YTa2O5N in Pc; r2SCAN; cell volume (Z = 8) 882.7 Å³
RhPt3 in Pmmm; r²SCAN-L; cell volume (Z = 1) 61.12 Å³
Hf2ZrSiO8 in P-42m; MACE-MPA-0 (machine-learned potential); cell volume 128.8 Å³; number of atoms in the cell 12
DyVO3 in Pnma; r2SCAN; cell volume 223.6 Å³; number of formula units Z 4; volume per atom 11.18 Å³
WMoGeSi in P3m1; PET-MAD-S 1.6 (machine-learned potential); cell volume 61.48 Å³; number of atoms in the cell 4
CsNa2As in Fm-3m; r2SCAN; cell volume 459.8 Å³; number of formula units Z 4
SrMnBiF in P4/nmm; r2SCAN; cell volume 184.5 Å³; number of formula units Z 2
As (arsenic) in C2/m; rVV10; cell volume 95.18 Å³; number of atoms in the cell 4
Hg7S2Te5 in R3m; PET-OMAD-S (machine-learned potential); cell volume (hexagonal axes) 1340 Å³; number of formula units Z 3
Ti2ZnAl in P4/mmm; PBEsol; cell volume (Z = 1) 61.09 Å³; volume per atom 15.27 Å³
C6H3F3 in C2/c; HSE06+D3(BJ); cell volume 542.3 Å³; number of formula units Z 4
LaCo3O6 in Cmcm; r2SCAN; cell volume (Z = 4) 460.8 Å³
Al2CrN3 in C2/m; r2SCAN; cell volume (12 atoms) 102.0 Å³
Li2FeVO4 in C222_1; r2SCAN; cell volume (32 atoms) 276.2 Å³
Sc4Mg2NiSi3 in Amm2; r2SCAN; cell volume 367.2 Å³; number of formula units Z 2
NbW2S5Te in Cm; rVV10; cell volume 368.6 Å³; number of atoms in the cell 18